Simulation summary

Calculations on a neutral vacant S site in spinel Lu2MnS4 (S-rich chemical potentials) with DFT-r2SCAN yield an energy of formation of 5.0 eV.
Calculations on a neutral Al-on-Zn antisite in BaZn2Al in R-3m (32-atom cell, from the pure elements) with DFT-r2SCAN yield an energy of formation of 0.1 eV.
Calculations on a neutral vacant Pt site in PtS3SeTi in Cm (supercell size: 36 atoms, reference: pure elements) with HSE06+D3(BJ) (remark: doubtful: it includes the strain energy of another functional's geometry) yield an energy of formation of 3.4 eV.
Calculations on neutral interstitial Se in Pt5SSe9 in P3m1 (supercell size: 45 atoms, reference: pure elements) with r²SCAN-L (remark: doubtful: it includes the strain energy of another functional's geometry) yield an energy of formation of 2.3 eV.
With SG4, we obtain for a neutral vacant Sc site (site 2 of 5) in Sc5Te2 in Cmcm (Sc-rich environment, 28 atoms per supercell) (remark: doubtful: it includes the strain energy of another functional's geometry) an energy of formation of 0.9 eV.
Calculations on a neutral vacant S site (next to 3 Ni and 1 S) in CuNi3S8 in R-3 (supercell size: 24 atoms, reference: pure elements) with MACE-MPA-0 (machine-learned potential) yield an energy of formation of 0.6 eV.
With DFT-HSE06, we obtain for a neutral Rh antisite on the Au site (next to 2 Au and 6 Bi) in Au2Bi4Rh in C2/m (supercell size: 28 atoms, reference: pure elements) (remark: doubtful: it includes the strain energy of another functional's geometry) an energy of formation of -0.2 eV.
Calculations on neutral interstitial Mg in HgMg2Te4Zn in Pm (supercell size: 32 atoms, reference: pure elements) with r²SCAN-L (remark: doubtful: it includes the strain energy of another functional's geometry) yield an energy of formation of -0.4 eV.
Calculations on a neutral vacant Co site in hexagonal Co3N (Co-rich chemical potentials) with DFT-r2SCAN yield an energy of formation of 0.6 eV.
With DFT-r2SCAN, we obtain for a neutral Mg antisite on the Cu site in CaCu2Mg2 in C2/m (supercell size: 45 atoms, reference: pure elements) an energy of formation of 0.8 eV.
With DFT-r2SCAN, we obtain for a neutral vacant O site in AgBa2BiO6 in Fm-3m (O-rich chemical potentials) an energy of formation of 0.5 eV.
Calculations on a neutral vacant Ru site in Ge2RhRuSr2 in P-4m2 (supercell size: 24 atoms, reference: pure elements) with MS-PBEl (remark: doubtful: it includes the strain energy of another functional's geometry) yield an energy of formation of 1.2 eV.
With DFT-r2SCAN, we obtain for a neutral vacant Pd site in Al3Pd5 in Pbam (Wyckoff site 4g, x = 0.1, y = 0.27, z = 0, palladium-rich environment) an energy of formation of 1.7 eV.
Calculations on a neutral Se antisite on the Sn site in GeSe4Sn in Pc (supercell size: 36 atoms, reference: pure elements) with MS-B86bl (remark: doubtful: it includes the strain energy of another functional's geometry) yield an energy of formation of 2.4 eV.
Calculations on a neutral Ca vacancy in CaPtGa2 in Cmcm (Ca-rich) with DFT-r2SCAN yield an energy of formation of 2.8 eV.
Calculations on a neutral vacant Cl site in Br2Cl2OTaTl in C2 (Cl-rich chemical potentials) with r²SCAN+rVV10 yield an energy of formation of 3.3 eV.